First-principles data

When orthorhombic intermetallic Sr3Pt4In4 (No. 71) is calculated with DFT (r2SCAN), the volume of the conventional unit cell is 520.3 Å³, the number of formula units Z is 2 and the volume per atom is 23.65 Å³.

When monoclinic Ba4Zn2As2BiSb (No. 6) is calculated with hybrid DFT (HSE06), the volume of the conventional unit cell (10 atoms) is 359.5 Å³.

We ran SevenNet-0 (machine-learned potential) on cubic intermetallic MnCoPtAl (No. 216) and found that its volume of the conventional unit cell is 215.5 Å³ and its number of atoms in the cell is 16.

We ran DFT (r2SCAN) on tetragonal intermetallic Fe2NiIr (No. 123) and found that its volume of the conventional unit cell (4 atoms) is 50.32 Å³.

We ran rev-vdW-DF2 on tolbachite (CuCl2) (C2/m) and found that its volume of the conventional unit cell is 128.6 Å³ and its number of atoms in the cell is 6.

When tetragonal BaCaZr2O6 (barium calcium zirconium oxide) (No. 105) is calculated with DFT (r2SCAN), the volume of the conventional unit cell is 558.0 Å³, the number of formula units Z is 4 and the volume per atom is 13.95 Å³.

When hexagonal Si2GeC (No. 186) is calculated with DFT (r2SCAN), the volume of the conventional unit cell (8 atoms) is 121.9 Å³.

When tetragonal Ag4Se (silver selenide) (No. 87) is calculated with DFT (r2SCAN), the volume of the conventional unit cell (10 atoms) is 183.2 Å³ and the volume per atom is 18.32 Å³.

When body-centered cubic molybdenum is calculated with DFT (PBE), the volume of the conventional unit cell (2 atoms) is 31.51 Å³.

When orthorhombic KAgI2 (potassium diiodoargentate(I)) (No. 62) is calculated with r2SCAN+rVV10, the volume of the conventional unit cell is 596.5 Å³, the number of atoms in the cell is 16 and the volume per atom is 37.28 Å³.

We ran HSE12 on B2 CoHf (No. 221) and found that its volume of the conventional unit cell is 33.30 Å³, its number of formula units Z is 1 and its volume per atom is 16.65 Å³.

When hexagonal Cs3Zr2Cl9 (cesium zirconium chloride) (No. 194) is calculated with r2SCAN+rVV10, the volume of the conventional unit cell (Z = 2) is 827.1 Å³.